Computed values

| crystal | space group | method | result |
|---|---|---|---|
| Zn₂BeO₃ | #36 | DFT (r2SCAN) | cell volume 236.2 Å³; number of atoms in the cell 24 |
| Hf₂MoWO₁₀ | #6 | DFT (LDA) | conventional cell volume 173.3 Å³; number of formula units Z 1 |
| V8CrW3 | C2/m | DFT-PBEsol | volume of the conventional unit cell (Z = 2) 324.1 Å³ |
| In3Ga2N4As | Imm2 | GFN1-xTB (tight binding) | unit cell volume (20 atoms) 338.8 Å³ |
| LiSr2AuO4 | P4/mmm | DFT-PBEsol | cell volume V (Z = 1) 109.3 Å³ |
| TaRhGe | #216 | MS-PBEl | cell volume V (Z = 4) 208.3 Å³ |
| SrMgTl₂ | #225 | mBEEF | unit cell volume (16 atoms) 454.1 Å³; volume per atom 28.38 Å³ |
| Sc6FeSb2 | P-62m | DFT-PBEsol | unit-cell volume 189.4 Å³; number of formula units Z 1; volume per atom 21.04 Å³ |
| SrCaTiSnO6 | Pmmm | DFT-PBE | unit-cell volume 128.3 Å³; number of atoms in the cell 10; volume per atom 12.83 Å³ |
| Gd₄O₄Se₃ | #38 | DFT (r2SCAN) | volume of the unit cell (22 atoms) 410.5 Å³ |
| YbAg | Pnma | DFT (r2SCAN) | volume of the conventional unit cell 201.6 Å³; number of atoms in the cell 8; volume per atom 25.20 Å³ |
| CdI2-type vanadium dichloride | - | DFT (r2SCAN) | unit cell volume (Z = 1) 67.35 Å³; volume per atom 22.45 Å³ |
| CaAgP | #11 | DFT (r2SCAN) | conventional cell volume 358.7 Å³; number of atoms in the cell 18 |
| anatase (titania) | - | PBEsol+U | volume of the conventional unit cell (12 atoms) 138.3 Å³; volume per atom 11.53 Å³ |
| BeCO₃ (beryllium carbonate) | #40 | DFT (r2SCAN) | unit-cell volume 206.6 Å³; number of formula units Z 4 |
| MgZnLa₄N₄ | #65 | DFT (r2SCAN) | cell volume V 374.2 Å³; number of formula units Z 2 |